Computed values

As measured, ThS2 (Pnma) has a formation enthalpy of -627.6 kJ/mol, or -2.168 eV/atom (orthorhombic, 298 K).
Q: What does HSE give for cotunnite-type thorium disulfide?
A: The formation energy is -2.22 eV/atom.

Q: What does r²SCAN give for Sc3Rh2IrSn3 [P-62m, no. 189]?
A: The formation energy is -0.87 eV/atom.

Task: estimate the HSE result for Pd2Ni2GeSi [P4mm, no. 99] (remark: doubtful: it includes the strain energy of another functional's geometry).
Answer: formation energy -0.67 eV/atom

Q: What does GGA-PBEsol give for Co3Pt [I4/mmm, no. 139]?
A: The formation energy is -0.05 eV/atom.

Task: estimate the r2SCAN+rVV10 result for C10H8I3InO2 [P-1, no. 2].
Answer: formation energy -0.20 eV/atom

Task: estimate the GGA-PBEsol result for Rb2MnF5Br [I4mm, no. 107].
Answer: formation energy -2.45 eV/atom

Q: What does r²SCAN give for ReSbO6 [P21/m]?
A: The formation energy is -1.50 eV/atom.

Task: estimate the r²SCAN result for In3AsSSe2 [Pmn2_1, no. 31].
Answer: formation energy -0.60 eV/atom

Q: What does r2SCAN+rVV10 give for LaAgTe2 [P-42_1m, no. 113]?
A: The formation energy is -1.15 eV/atom.

Task: estimate the rev-vdW-DF2 result for W2As2Se [R-3m, no. 166].
Answer: formation energy 0.26 eV/atom

Q: What does r²SCAN give for Sr2Ta5O9 [P4/mmm, no. 123]?
A: The formation energy is -2.81 eV/atom.

Task: estimate the r²SCAN result for Ta3Al2 [P4132].
Answer: formation energy -0.30 eV/atom